Calculated properties

Fe7Co (Im-3m) was studied in r2SCAN meta-GGA, where its magnetisation equals 2.55 T and its spin polarisation at Fermi level equals -64 %.
Within GGA-PBEsol, BaAuLiGe2 (I-4m2) is found to have a formation energy of -0.6 eV per atom.